DFT results

Formula & Symmetry & Functional & Interband imaginary permittivity ε″ at 0.5 eV & Interband imaginary permittivity ε″ at 0.75 eV & Interband imaginary permittivity ε″ at 1 eV & Interband imaginary permittivity ε″ at 1.25 eV & Interband imaginary permittivity ε″ at 1.5 eV & Interband imaginary permittivity ε″ at 2 eV \\
\hline
Ir3ZrCa2 & P63/mmc, no. 194 & DFT (r2SCAN) & 45 & 31 & 28 & 31 & 26 & 21 \\